Computed values

[HSE] α-TiNBr, O_{N} center (remark: further charges may be stable): (0/1+) donor level above the valence band = 1.59 eV, (0/1+) donor level below the conduction band = 0.01 eV